DFT results

Calculations on Ti2Co2Pt (space group Cmcm) with r2SCAN yield a mean Bader basin volume (Ti) of 9.5 Å³, a mean Bader basin volume (Co) of 13.6 Å³ and a mean Bader basin volume (Pt) of 21.8 Å³.

Calculations on Pd8Bi2Sb (space group Immm) with r2SCAN yield a volume of 17.8 Å³/atom.

With r2SCAN, we obtain for CoNi3As2 (space group Ibam) a resistivity times mean free path along worst axis of 30.7 ×10⁻¹⁶ Ω m².

Calculations on holes in CuInSeS (space group Cc) with r2SCAN + SOC (remark: The undoped crystal's own electrons and holes change the coefficient by 10 μV/K or more up to 10¹⁸ per cm³ at 300 K, up to 10¹⁹ at 600 K and up to 10²⁰ at 900 K, and the second set's often at heavier doping and lower temperature too. Those values, of which some even have their sign reversed, hang on the gap, and on giving electrons and holes the same relaxation time. r2SCAN usually makes a gap too narrow. HSE06 gives these bands a gap of 1.00 eV) yield a Seebeck coefficient at 900 K (doping 1e+18 per cm³) of -95 μV/K, a Seebeck coefficient at 900 K (doping 1e+19 per cm³) of 1 μV/K, a Seebeck coefficient at 900 K (doping 1e+20 per cm³) of 318 μV/K and a Seebeck coefficient at 900 K (doping 1e+21 per cm³) of 170 μV/K.

Calculations on Cd2OS (space group I-42d) with r2SCAN yield a formation energy of -0.97 eV/atom.

With r2SCAN, we obtain for Sr2Cu2In (space group Immm) a mean Bader charge (Sr) of 1.27 e, a mean Bader charge (Cu) of -0.78 e and a mean Bader charge (In) of -1.00 e.

Calculations on a random alloy of Ag0.2Cu1.8ZnSnS4 (space group I-42m) with r2SCAN yield a volume of 20.1 Å³/atom.

With r2SCAN+rVV10, we obtain for LiAg2NpCl8 (space group P2/m) a calculated band gap with spin-orbit coupling of 0.00 eV.